Computed values

Formula, Space group, Case, Functional, Remark, Result, experiment
Mo3Fe, Pm-3n, -, r2SCAN+rVV10, -, net magnetic moment 0.6 μB per atom, -
YNiSn, P-62m, -, r2SCAN meta-GGA, -, field gradient Vzz (Y) -2.11 ×10²¹ V/m²; field gradient's asymmetry (Y) 0.96; field gradient Vzz (Sn) 8.82 ×10²¹ V/m²; field gradient's asymmetry (Sn) 0.45, -
Sr2CuAu4Ga3, P-4m2, -, r2SCAN meta-GGA, -, volume 21 Å³ per atom, -
RbY2AgS4, Cmcm, -, r2SCAN+rVV10, -, field gradient Vzz (Y) 2.00 ×10²¹ V/m²; field gradient's asymmetry (Y) 0.05, -
Mn2CrGa, P4/mmm, -, r2SCAN meta-GGA, -, states at the Fermi level 0.45 per eV per atom, -
ThRh5P2, Immm, -, r2SCAN meta-GGA, -, "share of the positive part of the expansion at 300 K that modes with a negative Grüneisen parameter cancel, by r2SCAN 0.00 %; mean linear thermal expansion at 300 K in the full quasi-harmonic approximation by r2SCAN 10.6 10⁻⁶/K", -
Ag2AlF5, Cmcm, -, HSE06 hybrid DFT, -, computed band gap 3.7 eV, -
TlPbI3 (thallium lead iodide), I4/mcm, -, r2SCAN meta-GGA, -, lowest optical phonon at the zone centre (negative if imaginary) -31.40 cm⁻¹, -
zincblende gallium nitride, F-43m, -1.6% uniaxial strain along [110], CAM-B3LYP, -, "computed smallest direct gap 6.077 eV; energy relative to the unstrained cell 3.076 meV/atom; uniaxial stress, positive in tension -5.321 GPa", "unstrained GaN (zincblende, F-43m): band gap = 3.3 eV (0 K)"
ZnCN2, I-4m2, -, PET-OMat-S (machine-learned potential), -, shear modulus (Hill average) 20.52 GPa; Young's modulus (Hill average) 56.79 GPa; elastic constant C11 118.6 GPa; elastic constant C12 19.68 GPa; elastic constant C13 76.86 GPa; elastic constant C33 263.4 GPa, -
Cd3Zn4Se7, R3m, -1% biaxial strain in the (0001) plane, Stillinger-Weber (force field), -, "energy relative to the unstrained cell 2.048 meV/atom; mean in-plane stress, positive in tension -1.330 GPa", -
Y4PdPt2, R-3m, -, r2SCAN meta-GGA, -, states at the Fermi level per eV per atom of its element (Y 4d) 0.79; states at the Fermi level per eV per atom of its element (Pd 4d) 0.29; states at the Fermi level per eV per atom of its element (Pt 5d) 0.23, -
Ca2Nb2O7 (calcium pyroniobate), P-1, -, r2SCAN meta-GGA, -, hole Frohlich coupling 9.61; mean longitudinal polar phonon 65 meV, -
Ba2Ca2Sb2O, I4/mmm, at 300 K, r2SCAN+rVV10, -, frequency below which heat is carried in 100 nm grains (50%) 60 cm-1; frequency below which heat is carried in 100 nm grains (90%) 185 cm-1, -
Nb2Se(001) grown on NaTmS2(10-14), -, -, r2SCAN+rVV10, this method failed a lab check: work of separation, work of separation 0.64 J/m², -
C15H14O5, P21, -, r2SCAN+rVV10, -, distance to the next valence band 0.00 eV, -
MoSnS2Se2, Pm, -, rVV10, -, bulk modulus 35 GPa, -
AuAgCl6, R-3, "-1.5% biaxial strain in the (0001) plane, other dimensions held", DFT (PBEsol), without LO-TO splitting, highest zone-center phonon frequency 311 cm⁻¹, -
CsCdAuS2, Cmme, -, DFT (PBEsol), -, formation energy -0.7 eV per atom, -
Ca2Au9Sn, C2/m, "substitutional Pd impurity at the Au site (PdAu) (6-fold site), 1 in 27", r2SCAN meta-GGA, -, lattice constant a 9.700 Å; lattice constant b 5.597 Å; lattice constant c 9.692 Å; mean distance from the doped site to its 6 nearest neighbours 2.716 Å; change in volume per atom -0.501 %, -
K3NaMg2Pb2, Pm, -, HSE06 hybrid DFT, -, computed band gap with spin-orbit coupling 0.00 eV, -
MgTiCu4In2, P4/mmm, "neutral In-on-Cu antisite, 32-atom cell, from the pure elements", DFT (PBEsol), -, formation energy 1.2 eV, -
InAlO3, P63/mmc, "substitutional Mg impurity at the In site (MgIn), in the growth that favours it most", r2SCAN with HSE06 band edges, further charges may be stable, formation energy with Fermi level at valence band top (charge +1) 2.66 eV; formation energy with Fermi level at valence band top (charge 0) 1.74 eV; formation energy with Fermi level at valence band top (charge -1) 2.82 eV, -
ML PdSe2/TaC(100), -, -, r2SCAN+rVV10, the sheet didn't stay whole, unrelaxed work of separation 1.352 J/m²; spacing 2.708 Å; work function of the contact 3.680 eV; change of vacuum level on adding the sheet 1.108 eV, -